BEEF-vdW run on Cl₃FrMn (#194) finished: largest on-site spin moment = 4.469 μ_B